Computed values

| Compound | Space group | Theory | Result |
|---|---|---|---|
| La2SiO4(CO3) | P-1 | r²SCAN | La-projected mean phonon frequency 135 1/cm; Si-projected mean phonon frequency 580 1/cm; C-projected mean phonon frequency 1007 1/cm; O-projected mean phonon frequency 474 1/cm |
| SrAlRuO6 | P312 | r²SCAN | phonon band centre 379 1/cm; Θ_D from the first moment of the phonon DOS 726 K; largest gap in the phonon spectrum 32 1/cm; E_ZPE 70.4 meV atom⁻¹; c_V(298 K) 0.532 J/(g K) |
| BiP4O12 | C2/c | r²SCAN | Bi-projected mean phonon frequency 103 1/cm; P-projected mean phonon frequency 603 1/cm; O-projected mean phonon frequency 511 1/cm |
| Bi3InO6 | R-3 | r²SCAN | Bi-projected mean phonon frequency 103 1/cm; In-projected mean phonon frequency 170 1/cm; O-projected mean phonon frequency 340 1/cm |
| YPSe2S2 | P-1 | r2SCAN+rVV10 | Y-projected mean phonon frequency 137 1/cm; P-projected mean phonon frequency 395 1/cm; Se-projected mean phonon frequency 141 1/cm; S-projected mean phonon frequency 250 1/cm |
| K2SmMoO4(PO4) | Ibca | r²SCAN | K-projected mean phonon frequency 111 1/cm; Sm-projected mean phonon frequency 148 1/cm; Mo-projected mean phonon frequency 286 1/cm; P-projected mean phonon frequency 646 1/cm; O-projected mean phonon frequency 458 1/cm |
| Y6SeO12 | R-3 | r²SCAN | Y-projected mean phonon frequency 195 1/cm; Se-projected mean phonon frequency 305 1/cm; O-projected mean phonon frequency 428 1/cm |
| NiPO4 | Pnma | r2SCAN+U | phonon band centre 468 1/cm; Θ_D from the first moment of the phonon DOS 898 K; largest gap in the phonon spectrum 223 1/cm; E_ZPE 87.1 meV atom⁻¹; c_V(298 K) 0.651 J/(g K) |
| SbAsSe3 | Pnma | r2SCAN+rVV10 | Sb-projected mean phonon frequency 98 1/cm; As-projected mean phonon frequency 124 1/cm; Se-projected mean phonon frequency 127 1/cm |
| NdAlO3 | R-3c | r²SCAN | Nd-projected mean phonon frequency 137 1/cm; Al-projected mean phonon frequency 438 1/cm; O-projected mean phonon frequency 453 1/cm |
| GdNHBr | P63mc | r2SCAN+rVV10 | Gd-projected mean phonon frequency 119 1/cm; N-projected mean phonon frequency 470 1/cm; H-projected mean phonon frequency 1483 1/cm; Br-projected mean phonon frequency 109 1/cm |
| Gd3Sb5O12 | I-43m | r²SCAN | Gd-projected mean phonon frequency 131 1/cm; Sb-projected mean phonon frequency 167 1/cm; O-projected mean phonon frequency 400 1/cm |
| ordered SnSe0.5S1.5 | Cm | r2SCAN+rVV10 | Sn-projected mean phonon frequency 137 1/cm; Se-projected mean phonon frequency 151 1/cm; S-projected mean phonon frequency 243 1/cm |
| vacancy-ordered double perovskite Cs2TeCl6 | Fm-3m | r2SCAN+rVV10 | Cs-projected mean phonon frequency 53 1/cm; Te-projected mean phonon frequency 142 1/cm; Cl-projected mean phonon frequency 141 1/cm |
| BaSiTeO6 | P-31c | r²SCAN | Ba-projected mean phonon frequency 98 1/cm; Si-projected mean phonon frequency 484 1/cm; Te-projected mean phonon frequency 264 1/cm; O-projected mean phonon frequency 496 1/cm |